{"compound": "Cu2Nd4O7", "space_group": "C2/m, no. 12", "method": "DFT-r2SCAN", "1D u_rms(Nd) at 0 K [angstrom]": 0.032, "1D u_rms(Cu) at 0 K [angstrom]": 0.047, "1D u_rms(O) at 0 K [angstrom]": 0.059}
{"compound": "Sr5SnTe6", "space_group": "C2/m", "method": "r2SCAN+rVV10", "1D u_rms(Sr) at 0 K [angstrom]": 0.046, "1D u_rms(Sn) at 0 K [angstrom]": 0.048, "1D u_rms(Te) at 0 K [angstrom]": 0.042}
{"compound": "BaSiTeO6", "space_group": "P-31c, no. 163", "method": "DFT-r2SCAN", "1D u_rms(Ba) at 0 K [angstrom]": 0.038, "1D u_rms(Si) at 0 K [angstrom]": 0.041, "1D u_rms(Te) at 0 K [angstrom]": 0.029, "1D u_rms(O) at 0 K [angstrom]": 0.054}
{"compound": "InSrAsO", "space_group": "P63mc, no. 186", "method": "DFT-r2SCAN", "1D u_rms(Sr) at 0 K [angstrom]": 0.044, "1D u_rms(In) at 0 K [angstrom]": 0.039, "1D u_rms(As) at 0 K [angstrom]": 0.043, "1D u_rms(O) at 0 K [angstrom]": 0.062}
{"compound": "Co3C2O10Se2", "space_group": "C2/m, no. 12", "method": "r2SCAN+U", "1D u_rms(Co) at 0 K [angstrom]": 0.043, "1D u_rms(C) at 0 K [angstrom]": 0.055, "1D u_rms(Se) at 0 K [angstrom]": 0.039, "1D u_rms(O) at 0 K [angstrom]": 0.061}